Simulation summary

Formula & Space group & Case & Theory & Remark & Result \\
\hline
Cs$_3$K$_2$AuSb$_2$ & No. 166 & under biaxial strain of +2.4% in the (0001) plane & PBEsol & - & strain energy 5.516 meV/atom; average in-plane stress (tensile positive) 0.880 GPa \\
Pb$_4$SnTe$_5$ & No. 166 & under biaxial strain of -2% in the (0001) plane & r2SCAN & - & strain energy 5.664 meV/atom; average in-plane stress (tensile positive) -1.344 GPa \\
Rb$_3$NaAuICl$_2$ & No. 6 & [100], [010] shear strain component = +0.75% & PBEsol & - & strain energy 0.037 meV/atom; shear component of the stress tensor 0.046 GPa \\
zinc-blende BP & F-43m & +2% uniaxial strain along [110] & CHGNet 0.3.0 (machine-learned potential) & - & strain energy 1.448 meV/atom; uniaxial normal stress (compression negative) 1.926 GPa \\
Rh$_5$Al$_3$ & No. 65 & under biaxial strain of -0.5% in the (001) plane & MACE-MPA-0 (machine-learned potential) & - & strain energy 0.678 meV/atom; average in-plane stress (tensile positive) -1.584 GPa \\
InGaPSb & R3m & +1.5% uniaxial strain along [11-20] & r2SCAN & - & strain energy 1.383 meV/atom; uniaxial normal stress (compression negative) 1.107 GPa \\
rhombohedral diantimony tritelluride & - & under uniaxial strain of +1.6% in the [1-100] direction, other dimensions fixed & LDA & - & strain energy 2.085 meV/atom; uniaxial normal stress (compression negative) 1.303 GPa \\
Pt2Al & Pmma & +1.5% biaxial strain in the (001) plane & MEAM (force field) & - & strain energy 7.026 meV/atom; average in-plane stress (tensile positive) 5.186 GPa \\
Pt$_7$Ni & No. 225 & under uniaxial strain of -3% in the [111] direction, other dimensions fixed & EAM (force field) & - & strain energy 17.66 meV/atom; uniaxial normal stress (compression negative) -13.28 GPa \\
Sr$_5$MgO$_6$ & No. 12 & under biaxial strain of +1% in the (100) plane & rigid-ion Morse (force field) & - & strain energy 1.233 meV/atom; average in-plane stress (tensile positive) 1.247 GPa \\
Hf$_2$NbSe$_3$Te$_3$ & No. 156 & under biaxial strain of +2% in the (0001) plane & rev-vdW-DF2 & doubtful & strain energy 7.460 meV/atom \\
zirconium triselenide & No. 11 & (001) in-plane biaxial strain of +3%, no out-of-plane cell relaxation & SCAN+rVV10 & - & strain energy 15.54 meV/atom; average in-plane stress (tensile positive) 3.416 GPa \\
ZnSnSb2 & I-42d & +2.4% uniaxial strain along [110] & r2SCAN & - & strain energy 3.820 meV/atom; uniaxial normal stress (compression negative) 1.597 GPa \\
Al$_4$NSb$_3$ & No. 121 & ε_[110] = +1.5%, uniaxial & r2SCAN & - & strain energy 1.704 meV/atom; uniaxial normal stress (compression negative) 1.570 GPa \\
ordered Mg$_{0.5}$Zn$_{0.5}$Te & No. 26 & under biaxial strain of -2.4% in the (100) plane & vdW-DF-C09 & - & strain energy 7.189 meV/atom; average in-plane stress (tensile positive) -1.443 GPa \\
Mn$_4$NiC$_2$As & No. 187 & under biaxial strain of +0.8% in the (11-20) plane & MACE-MPA-0 (machine-learned potential) & - & strain energy 0.697 meV/atom; average in-plane stress (tensile positive) 1.302 GPa \\
HfSnPt$_2$Se$_8$ & No. 10 & ε_[100] = -1.2%, uniaxial & MACE-MPA-0+D3(BJ) (machine-learned potential) & - & strain energy 0.722 meV/atom; uniaxial normal stress (compression negative) -0.835 GPa \\
CdSiPBi & No. 24 & under uniaxial strain of +2.4% in the [010] direction, other dimensions fixed & AM05 & - & strain energy 3.612 meV/atom; uniaxial normal stress (compression negative) 1.871 GPa \\
TiZnBi & No. 139 & [110], [001] shear strain component = +5.4% & PET-OMat-S (machine-learned potential) & - & strain energy 5.713 meV/atom; shear component of the stress tensor 1.726 GPa \\
cristobalite-type AlPO4 & I-4 & +1.5% uniaxial strain along [100] & GAM & - & strain energy 0.095 meV/atom; uniaxial normal stress (compression negative) 0.806 GPa \\
CeFeGe$_3$ & No. 107 & ε_[001] = -2%, uniaxial & rSCAN & - & strain energy 3.665 meV/atom; uniaxial normal stress (compression negative) -2.853 GPa \\
Na$_2$TaBiO$_6$ & No. 146 & under biaxial strain of -1.6% in the (0001) plane & r2SCAN & - & strain energy 4.770 meV/atom; average in-plane stress (tensile positive) -3.915 GPa \\
Li2O & P42/mnm & +3% biaxial strain in the (001) plane & LDA & - & strain energy 6.853 meV/atom; average in-plane stress (tensile positive) 3.891 GPa \\
CdTiO3 & Pna21 & -1.5% biaxial strain in the (010) plane & PET-OMat-S (machine-learned potential) & - & strain energy 3.872 meV/atom; average in-plane stress (tensile positive) -3.681 GPa \\
tritin tetraoxide & No. 14 & (100) in-plane biaxial strain of +3%, no out-of-plane cell relaxation & r²SCAN+rVV10 & - & strain energy 14.06 meV/atom; average in-plane stress (tensile positive) 4.719 GPa \\
alpha-gallium sesquioxide & - & [11-20], [1-100] shear strain component = +4.5% & GFN1-xTB (tight binding) & - & strain energy 3.169 meV/atom; shear component of the stress tensor 2.184 GPa \\
cubic trisodium antimonide & No. 225 & ε_[001] = -1%, uniaxial & vdW-DF-cx & - & strain energy 0.105 meV/atom; uniaxial normal stress (compression negative) -0.110 GPa \\
BaCaMg & No. 107 & under biaxial strain of +1% in the (110) plane & PET-OMat-S (machine-learned potential) & - & strain energy 0.786 meV/atom; average in-plane stress (tensile positive) 0.304 GPa \\
CaNb2O6 & C2/m & +1% biaxial strain in the (001) plane, other dimensions held & vdW-DF & - & strain energy 2.378 meV/atom; average in-plane stress (tensile positive) 2.428 GPa \\
kesterite Cu$_2$ZnGeTe$_4$ & - & ε_[100] = -2%, uniaxial & r²SCAN+D3(BJ)-ATM & - & strain energy 1.582 meV/atom; uniaxial normal stress (compression negative) -0.924 GPa \\
beta-bismuth tetratitanate & - & (001) in-plane biaxial strain of +2%, no out-of-plane cell relaxation & PET-OMat-S (machine-learned potential) & - & strain energy 10.00 meV/atom; average in-plane stress (tensile positive) 6.007 GPa \\
CaGe$_4$O$_9$ & No. 5 & (010) in-plane biaxial strain of +1%, no out-of-plane cell relaxation & PBEsol & - & strain energy 1.846 meV/atom; average in-plane stress (tensile positive) 2.893 GPa \\